Simulation summary

Zn2VO3(PO4) (Cm), electrons by HSE06+SOC (remark: The electrons are so heavy that they may hop rather than move in bands, which the calculation assumes) -> thermopower at 900 K for a doping level of 1e+18 cm⁻³ -823 uV/K, thermopower at 900 K for a doping level of 1e+19 cm⁻³ -624 uV/K, thermopower at 900 K for a doping level of 1e+20 cm⁻³ -426 uV/K, thermopower at 900 K for a doping level of 1e+21 cm⁻³ -229 uV/K
MgTe (R3m), electrons by r2SCAN+SOC -> thermopower at 900 K for a doping level of 1e+18 cm⁻³ -540 uV/K, thermopower at 900 K for a doping level of 1e+19 cm⁻³ -353 uV/K, thermopower at 900 K for a doping level of 1e+20 cm⁻³ -221 uV/K, thermopower at 900 K for a doping level of 1e+21 cm⁻³ -119 uV/K
MgAgAs-type ErPtSb, holes by HSE -> thermopower at 900 K for a doping level of 1e+18 cm⁻³ 374 uV/K, thermopower at 900 K for a doping level of 1e+19 cm⁻³ 383 uV/K, thermopower at 900 K for a doping level of 1e+20 cm⁻³ 199 uV/K, thermopower at 900 K for a doping level of 1e+21 cm⁻³ 68 uV/K
Ba2V2O7 (C2/m), electrons by HSE06+SOC -> thermopower at 900 K for a doping level of 1e+18 cm⁻³ -809 uV/K, thermopower at 900 K for a doping level of 1e+19 cm⁻³ -611 uV/K, thermopower at 900 K for a doping level of 1e+20 cm⁻³ -412 uV/K, thermopower at 900 K for a doping level of 1e+21 cm⁻³ -214 uV/K
InAl2N3 (Cc), electrons by r2SCAN+SOC -> thermopower at 900 K for a doping level of 1e+18 cm⁻³ -462 uV/K, thermopower at 900 K for a doping level of 1e+19 cm⁻³ -268 uV/K, thermopower at 900 K for a doping level of 1e+20 cm⁻³ -106 uV/K
Ag2HfF6 (P-62m), electrons by r2SCAN+SOC -> thermopower at 900 K for a doping level of 1e+18 cm⁻³ -561 uV/K, thermopower at 900 K for a doping level of 1e+19 cm⁻³ -364 uV/K, thermopower at 900 K for a doping level of 1e+20 cm⁻³ -178 uV/K
Ca3In2P4 (Pnnm), electrons by HSE06+SOC -> thermopower at 900 K for a doping level of 1e+18 cm⁻³ -614 uV/K, thermopower at 900 K for a doping level of 1e+19 cm⁻³ -417 uV/K, thermopower at 900 K for a doping level of 1e+20 cm⁻³ -224 uV/K, thermopower at 900 K for a doping level of 1e+21 cm⁻³ -68 uV/K